DFT results

| Formula | Space group | Method | Result |
|---|---|---|---|
| TiNiGa in contact with β-Ga2O3(010) | - | DFT-r2SCAN | interfacial energy per unit area (γ_int) -0.03 J/m^2 |
| Mg13Ga16 | I-43m, cubic | DFT-r2SCAN | 4s-projected electron count per Ga site in the occupied bands 1.4; mean energy of the filled gallium 4s states measured from the Fermi level -5.99 eV; 4p-projected electron count per Ga site in the occupied bands 2.5; mean energy of the filled gallium 4p states measured from the Fermi level -3.66 eV |